Simulation summary

1. Mg-Pd-In-Ga compound Mg2Pd2InGa [Pmc21]: r2SCAN energy above hull 51 meV/atom, cohesive energy 3.33 eV/atom, states at Fermi level 0.33 per eV per atom, unenhanced Sommerfeld coefficient 4.68 mJ/(mol K²), density 6.98 g/cm³
2. lithium titanyl arsenate (LiTiO(AsO4)) [Pnma]: r2SCAN isochoric heat capacity (50 K) 17.6 J/(mol K), isochoric heat capacity (100 K) 56.8 J/(mol K), isochoric heat capacity (200 K) 112.8 J/(mol K), isochoric heat capacity (298 K) 144.0 J/(mol K), isochoric heat capacity (600 K) 180.0 J/(mol K), isochoric heat capacity (1000 K) 192.0 J/(mol K)
3. La-Pd-In compound LaPdIn [P-62m]: r2SCAN heat capacity at constant pressure at 300 K 76.8 J/(mol K), specific heat at 300 K 0.213 J/(g K), electrons part of heat capacity 1.5 J/(mol K)
4. Ti2Nb2C3 (titanium niobium carbide) [C2/m]: r2SCAN energy above hull 11 meV/atom, cohesive energy 7.25 eV/atom, states at Fermi level 0.32 per eV per atom, unenhanced Sommerfeld coefficient 5.25 mJ/(mol K²), density 6.25 g/cm³
5. Sc3Ta3Ru10B4 (scandium tantalum ruthenium boride) [Amm2]: r2SCAN energy above hull 3 meV/atom, cohesive energy 6.82 eV/atom, states at Fermi level 0.61 per eV per atom, unenhanced Sommerfeld coefficient 28.6 mJ/(mol K²), density 10.65 g/cm³, formation energy with spin-orbit coupling -0.642 eV/atom
6. Ta2Co2Rh [P4/mbm]: r2SCAN energy above hull 65 meV/atom, cohesive energy 6.41 eV/atom, states at Fermi level 0.74 per eV per atom, unenhanced Sommerfeld coefficient 8.65 mJ/(mol K²), density 13.94 g/cm³, formation energy with spin-orbit coupling -0.257 eV/atom
7. LaRhC2 [Amm2]: PBEsol+DMFT electronic heat capacity coefficient γ 1.920 mJ/(mol K²)
8. Fe-Ir-Pd-Al compound Fe6IrPdAl8 [I4/mmm]: PBEsol+DMFT electronic heat capacity coefficient γ 76.38 mJ/(mol K²)
9. ordered Si0.5Sn0.5 [I212121]: PET-OMAD-S (machine-learned potential) lowest optical phonon at the zone centre (negative if imaginary) 53.96 cm⁻¹, mean linear thermal expansion coefficient at 300 K 3.365 10⁻⁶/K, mean Grüneisen parameter at 300 K 0.419, heat capacity at constant pressure at 300 K 22.53 J/(mol K), entropy at 298.15 K 32.96 J/(mol K)
10. Zr6Mn2Au [Immm]: r2SCAN energy above hull 118 meV/atom, cohesive energy 5.00 eV/atom, states at Fermi level 0.90 per eV per atom, unenhanced Sommerfeld coefficient 19.17 mJ/(mol K²), density 7.67 g/cm³, formation energy with spin-orbit coupling -0.118 eV/atom
11. amorphous TiO2–SiO2–Nb2O5 (87 mol% TiO2, 9.3 mol% SiO2, 3.6 mol% Nb2O5): r2SCAN+rVV10 (remark: a learned potential made the glass) vibrational entropy at 300 K 2.01 k_B per atom, zero-point energy 77.3 meV/atom
12. Rh-Fe-In compound Rh2FeIn [P4/mmm]: r2SCAN energy above hull 50 meV/atom, cohesive energy 4.81 eV/atom, states at Fermi level 0.35 per eV per atom, unenhanced Sommerfeld coefficient 3.32 mJ/(mol K²), density 10.49 g/cm³
13. V-Mn-Ir-Pt compound VMnIrPt [Pmmm]: PBEsol+DMFT electronic heat capacity coefficient γ 34.168 mJ/(mol K²)
14. CaGe3 [I4/mmm]: r2SCAN isochoric heat capacity (50 K) 39.6 J/(mol K), isochoric heat capacity (100 K) 74.4 J/(mol K), isochoric heat capacity (200 K) 92.0 J/(mol K), isochoric heat capacity (298 K) 96.0 J/(mol K), isochoric heat capacity (600 K) 98.8 J/(mol K), isochoric heat capacity (1000 K) 99.6 J/(mol K)
15. CrSnSe3 (chromium tin selenide) [P21/m]: r2SCAN+rVV10 energy above hull 39 meV/atom, cohesive energy 3.67 eV/atom, states at Fermi level 0.17 per eV per atom, unenhanced Sommerfeld coefficient 2.00 mJ/(mol K²), density 5.78 g/cm³, formation energy with spin-orbit coupling -0.604 eV/atom
16. TaRuSb [F-43m]: r2SCAN+rVV10, harmonic ratio of the lowest phonon gap's upper edge to its lower (1 if there is no gap) by r2SCAN 1.05, zero-point energy by r2SCAN 32.1 meV per atom, vibrational entropy at 298 K by r2SCAN 96.0 J/(mol K)